Simulation summary

Compound	Symmetry	Method	Width of the spectral range with hyperbolic behavior [eV]	C*	CIE 1976 lightness (L*)	a* (redness/greenness)	b*	Lowest plasma energy ħω_p over all polarisations [eV]
Sn2CuSb3	P3m1, trigonal	r2SCAN+rVV10	0.00	5	80	2	-4	4.43
CoNb4Si	P4/mcc, tetragonal	r2SCAN	0.00	3	81.3	-1	3	2.53